First-principles data

With DFT-r2SCAN, we obtain for Sr2AuGa3Ge4 (P-4m2) an ωp of 5.01 eV, an rms Fermi velocity ⟨v_F²⟩^(1/2) of 8.69 ×10⁵ m/s, a product of resistivity and mean free path of 19.2 ×10⁻¹⁶ Ω m², a ħω_p,min of 1.61 eV, an ωp,max of 6.02 eV and a resistivity–mean free path product along the best axis of 13.6 ×10⁻¹⁶ Ω m².
Calculations on ErNb₆Sn₅ (R3̄m, no. 166) with DFT-r2SCAN yield an ωp of 1.79 eV, an rms Fermi velocity ⟨v_F²⟩^(1/2) of 2.37 ×10⁵ m/s, a product of resistivity and mean free path of 42.8 ×10⁻¹⁶ Ω m², a ħω_p,min of 0.96 eV, an ωp,max of 2.09 eV and a resistivity–mean free path product along the best axis of 32.7 ×10⁻¹⁶ Ω m².
Calculations on Ti₃Se₂S₄ (P3m1, no. 156) with r2SCAN+rVV10 yield an ωp of 1.27 eV, an rms Fermi velocity ⟨v_F²⟩^(1/2) of 3.18 ×10⁵ m/s, a product of resistivity and mean free path of 117 ×10⁻¹⁶ Ω m², a ħω_p,min of 0.36 eV, an ωp,max of 1.53 eV and a resistivity–mean free path product along the best axis of 83.7 ×10⁻¹⁶ Ω m².
Calculations on SrAu₆Ga (R3̄m, no. 166) with DFT-r2SCAN yield an ωp of 4.20 eV, an rms Fermi velocity ⟨v_F²⟩^(1/2) of 8.35 ×10⁵ m/s, a product of resistivity and mean free path of 24.8 ×10⁻¹⁶ Ω m², a ħω_p,min of 2.03 eV, an ωp,max of 4.94 eV and a resistivity–mean free path product along the best axis of 18.2 ×10⁻¹⁶ Ω m².